DFT results

1. CaPt2Zn3 [P6/mmm]: r²SCAN E_hull 0.0 meV atom⁻¹, cohesive energy E_c 3.71 eV atom⁻¹, DOS at the Fermi level 0.33 per eV per atom, unrenormalized Sommerfeld coefficient γ_0 4.62 mJ/(mol K²), mass density 9.86 g/cm3, DFT+SOC formation energy -0.709 eV atom⁻¹
2. PtCu4Au2 [I4/mmm]: r²SCAN E_hull 91 meV atom⁻¹, cohesive energy E_c 4.04 eV atom⁻¹, DOS at the Fermi level 0.31 per eV per atom, unrenormalized Sommerfeld coefficient γ_0 5.11 mJ/(mol K²), mass density 13.17 g/cm3, DFT+SOC formation energy -0.025 eV atom⁻¹
3. Ba3Mg7Zn4 [C2/m]: r²SCAN E_hull 44 meV atom⁻¹, cohesive energy E_c 1.82 eV atom⁻¹, DOS at the Fermi level 0.52 per eV per atom, unrenormalized Sommerfeld coefficient γ_0 17.2 mJ/(mol K²), mass density 3.71 g/cm3
4. EuCmZrVO6 [Cm]: r²SCAN+U E_hull 35 meV atom⁻¹, DOS at the Fermi level 0.21 per eV per atom, unrenormalized Sommerfeld coefficient γ_0 0.60 ×10⁻⁴ k_B/K per atom, mass density 8.26 g/cm3, total magnetic moment 2 μB per formula unit, DFT+SOC formation energy -3.356 eV atom⁻¹
5. EuNi2As2 [I4/mmm]: r²SCAN E_hull 0.0 meV atom⁻¹, cohesive energy E_c 4.24 eV atom⁻¹, DOS at the Fermi level 0.59 per eV per atom, unrenormalized Sommerfeld coefficient γ_0 6.90 mJ/(mol K²), mass density 8.27 g/cm3
6. CaLa3Co [C2/m]: r²SCAN E_hull 83 meV atom⁻¹, cohesive energy E_c 3.68 eV atom⁻¹, DOS at the Fermi level 1.04 per eV per atom, unrenormalized Sommerfeld coefficient γ_0 12.20 mJ/(mol K²), mass density 4.82 g/cm3
7. Co2Rh4Ir3 [C2/m]: r²SCAN E_hull 50 meV atom⁻¹, cohesive energy E_c 5.82 eV atom⁻¹, DOS at the Fermi level 0.98 per eV per atom, unrenormalized Sommerfeld coefficient γ_0 20.79 mJ/(mol K²), mass density 15.25 g/cm3, DFT+SOC formation energy 0.014 eV atom⁻¹
8. ThRhAs [P63mc]: r²SCAN E_hull 0.0 meV atom⁻¹, cohesive energy E_c 6.06 eV atom⁻¹, DOS at the Fermi level 0.16 per eV per atom, unrenormalized Sommerfeld coefficient γ_0 1.14 mJ/(mol K²), mass density 10.87 g/cm3, DFT+SOC formation energy -1.311 eV atom⁻¹